DFT results

tetragonal ZrVCu2Ga4 (space group P4mm, tetragonal) by DFT (r2SCAN) => calculated band gap Eg 0.00 eV
trigonal Al2BP3 (space group P3m1, trigonal) by DFT (r2SCAN) => calculated band gap Eg 1.36 eV
orthorhombic K3F2Br (space group Immm, orthorhombic), (100) surface, 8.5 Å film by HSEsol => calculated band gap Eg 4.87 eV
monoclinic TbYNBr3 (space group C2/m, monoclinic) by hybrid DFT (HSE06) (remark: 4f levels left out) => calculated band gap Eg 2.78 eV
hexagonal Zn3SeTe2 (space group P6_3mc, hexagonal) by r2SCAN50 => calculated band gap Eg 4.00 eV
hexagonal YNi2In (space group P6_3/mmc, hexagonal) by hybrid DFT (HSE06) => calculated band gap Eg 0.00 eV
monoclinic FeCo6Ga3 (space group P2_1/m, monoclinic), -3% uniaxial strain along [100] by hybrid DFT (HSE06) => calculated band gap Eg 0.00 eV
orthorhombic RbNaCu2I4 (space group I222, orthorhombic) by hybrid DFT (HSE06) => calculated band gap Eg 3.63 eV
rhombohedral SrNbSb2 (space group R-3m, rhombohedral) by DFT-PBEsol => calculated band gap Eg 0.00 eV
rhombohedral Pt3Te8 (space group R-3, rhombohedral) by r2SCAN+rVV10 => calculated band gap Eg 0.00 eV
monoclinic BiF5 (space group C2/c, monoclinic) by hybrid DFT (HSE06) => calculated band gap Eg 4.18 eV
rhombohedral CoIn2PbO6 (space group R3, rhombohedral) by DFT (r2SCAN) (remark: doubtful) => calculated band gap Eg 0.00 eV
tetragonal NbCo3 (space group I4/mmm, tetragonal), at 3 GPa by DFT-PBEsol => calculated band gap Eg 0.00 eV
cubic BiCuF6 (space group Fm-3m, cubic) by hybrid DFT (HSE06) => calculated band gap Eg 1.71 eV
monoclinic SrAgSbS3 (space group P2_1/m, monoclinic) by hybrid DFT (HSE06) => calculated band gap Eg 1.48 eV
orthorhombic Ag2HgSiO4 (space group Fmm2, orthorhombic) by hybrid DFT (HSE06) => calculated band gap Eg 1.15 eV